- Zn2Mg in C2/c, no. 15: PET-OMAD-S (machine-learned potential) unit cell volume 192.2 Å³, number of atoms in the cell 12
- Ta2NbSnSe8 in Pmm2: r2SCAN+rVV10 unit cell volume (Z = 1) 283.5 Å³
- La2PtGa5 in Cmcm: DFT-r2SCAN unit cell volume (Z = 4) 687.0 Å³
- MgTi3Ir4 in R-3m: DFT-r2SCAN unit cell volume (hexagonal axes, 24 atoms) 356.9 Å³
- Cs2SiF6 in Fm-3m: DFT-r2SCAN unit cell volume 696.9 Å³, number of formula units Z 4, volume per atom 19.36 Å³
- SnCuAs2 in I-42d, no. 122: DFT-r2SCAN unit cell volume (16 atoms) 381.1 Å³
- MnCu2Cl5 in Cm, no. 8: r2SCAN+U+rVV10 unit cell volume (Z = 2) 365.8 Å³
- ordered AlP0.5As0.5 in Pmc21, no. 26: DFT-r2SCAN unit cell volume (8 atoms) 173.5 Å³
- Cd5ZnO6 in P31m, no. 157: DFT-HSE06 unit cell volume 185.8 Å³, number of atoms in the cell 12
- LaAgSi in I-4m2: vdW-DF2 unit cell volume 311.2 Å³, number of atoms in the cell 12
- Cu2CeSi2 in I4/mmm, no. 139: rev-vdW-DF2 unit cell volume (Z = 2) 162.4 Å³, volume per atom 16.24 Å³
- Hf12TeS3 in P1: DFT-r2SCAN unit cell volume 314.0 Å³, number of formula units Z 1
- hexagonal La2O2S in P-3m1: DFT-PBEsol unit cell volume (Z = 1) 95.97 Å³, volume per atom 19.19 Å³
- ordered PbHg2Se1.5S1.5 in P1, no. 1: HISS+SOC (remark: doubtful: it relaxed to a cell whose proportions differ from the given one's by over 8%) unit cell volume (12 atoms) 355.7 Å³
- hcp Ag in P63/mmc: r2SCAN+SOC unit cell volume (2 atoms) 34.64 Å³, volume per atom 17.32 Å³
- chalcopyrite-type ZnGeP2: r2SCAN+rVV10 unit cell volume 315.4 Å³, number of formula units Z 4